Calculated properties

Crystal, Space group, Method, E_above_hull [meV atom⁻¹], Cohesive energy (E_coh) [eV/atom], Crystallographic density D_x [g/cm3]
orthorhombic C12H12CdO6, "C222_1, orthorhombic", r2SCAN+rVV10, 153, 4.96, 2.06